Calculated properties

1. Cr(Se2O5)(SeO4) (Cc): r2SCAN shifted to the HSE06 gap theoretical optical absorption onset relative to Eg 0.21 eV, direct optical absorption onset E_onset at 10 μm⁻¹ 2.68 eV, coefficient of direct absorption for 589 nm light 3.1 per μm, limiting efficiency of a 0.5-micrometre-thick solar cell based on the direct absorption spectrum 21.1 %
2. AgPd2F6 (C2/m): r2SCAN shifted to the HSE06 gap theoretical optical absorption onset relative to Eg 0.24 eV, direct optical absorption onset E_onset at 10 μm⁻¹ 1.79 eV, coefficient of direct absorption for 589 nm light 34 per μm, limiting efficiency of a 0.5-micrometre-thick solar cell based on the direct absorption spectrum 24.3 %
3. Cs2SiTe4 (C2/m): r2SCAN+rVV10 shifted to the HSE06 gap theoretical optical absorption onset relative to Eg 0.45 eV, direct optical absorption onset E_onset at 10 μm⁻¹ 2.65 eV, coefficient of direct absorption for 589 nm light 0.35 per μm, limiting efficiency of a 0.5-micrometre-thick solar cell based on the direct absorption spectrum 14.3 %
4. LaCuTa2O7Br (P4/mmm): r2SCAN shifted to the HSE06 gap theoretical optical absorption onset relative to Eg 0.06 eV, direct optical absorption onset E_onset at 10 μm⁻¹ 2.71 eV, coefficient of direct absorption for 589 nm light 0.00 per μm, limiting efficiency of a 0.5-micrometre-thick solar cell based on the direct absorption spectrum 17.8 %
5. PbCPH6Br3 (Pm): r2SCAN shifted to the HSE06 gap+SOC theoretical optical absorption onset relative to Eg 0.09 eV, direct optical absorption onset E_onset at 10 μm⁻¹ 2.62 eV, coefficient of direct absorption for 589 nm light 2.7 per μm, limiting efficiency of a 0.5-micrometre-thick solar cell based on the direct absorption spectrum 28.0 %
6. rubidium tetraselenotungstate (Pnma): r2SCAN+rVV10 shifted to the HSE06 gap theoretical optical absorption onset relative to Eg 0.19 eV, direct optical absorption onset E_onset at 10 μm⁻¹ 2.45 eV, coefficient of direct absorption for 589 nm light 0.21 per μm, limiting efficiency of a 0.5-micrometre-thick solar cell based on the direct absorption spectrum 17.6 %
7. Rb2Ag2SnTe4 (Fmm2): r2SCAN+rVV10 shifted to the HSE06 gap theoretical optical absorption onset relative to Eg 0.56 eV, direct optical absorption onset E_onset at 10 μm⁻¹ 2.04 eV, coefficient of direct absorption for 589 nm light 14 per μm, limiting efficiency of a 0.5-micrometre-thick solar cell based on the direct absorption spectrum 19.5 %
8. KNaAgP (P2_1/m): r2SCAN+rVV10 shifted to the HSE06 gap theoretical optical absorption onset relative to Eg 0.48 eV, direct optical absorption onset E_onset at 10 μm⁻¹ 2.03 eV, limiting efficiency of a 0.5-micrometre-thick solar cell based on the direct absorption spectrum 16.5 %
9. Rb4CrSe4 (P4_2/nmc): r2SCAN+rVV10 shifted to the HSE06 gap theoretical optical absorption onset relative to Eg 0.11 eV, direct optical absorption onset E_onset at 10 μm⁻¹ 2.22 eV, coefficient of direct absorption for 589 nm light 8.9 per μm, limiting efficiency of a 0.5-micrometre-thick solar cell based on the direct absorption spectrum 20.9 %
10. Ag3MgF6 (P2_1/c): r2SCAN shifted to the HSE06 gap theoretical optical absorption onset relative to Eg 0.06 eV, direct optical absorption onset E_onset at 10 μm⁻¹ 1.67 eV, coefficient of direct absorption for 589 nm light 26 per μm, limiting efficiency of a 0.5-micrometre-thick solar cell based on the direct absorption spectrum 25.7 %
11. TlFePuO6 (P-31c): r2SCAN shifted to the HSE06 gap theoretical optical absorption onset relative to Eg 0.04 eV, direct optical absorption onset E_onset at 10 μm⁻¹ 2.25 eV, coefficient of direct absorption for 589 nm light 0.00 per μm, limiting efficiency of a 0.5-micrometre-thick solar cell based on the direct absorption spectrum 17.6 %
12. Tl2US4 (Pbam): r2SCAN shifted to the HSE06 gap+SOC theoretical optical absorption onset relative to Eg 0.28 eV, direct optical absorption onset E_onset at 10 μm⁻¹ 1.95 eV, coefficient of direct absorption for 589 nm light 13 per μm, limiting efficiency of a 0.5-micrometre-thick solar cell based on the direct absorption spectrum 25.2 %